Computed values

r2SCAN meta-GGA predicts that Ca2AuSb (space group Fm-3m) has a D_calc of 6.31 g/cm^3 and an atomisation energy per atom of 3.56 eV/atom.

MACE-MPA-0 (machine-learned potential) gives La3YN (space group Pm-3m) a shear modulus (VRH average) of 28.05 GPa, a Hill-averaged Young's modulus of 70.55 GPa, a second-order elastic constant C11 of 73.78 GPa, a second-order elastic constant C12 of 35.82 GPa, a second-order elastic constant C44 of 36.45 GPa and a ν_VRH of 0.258.

DFT (PBEsol) predicts that ScYGaN3 (space group P3m1) has a static εr of 50.

r2SCAN+rVV10 predicts that chalcopyrite CdGeP2 has a frequency of the lowest-lying optic mode at the zone centre of 63 cm-1, a wavenumber of the highest vibrational mode at the Brillouin zone center with TO–LO splitting of 398 cm-1 and an average frequency of the IR-active modes of 258 cm-1.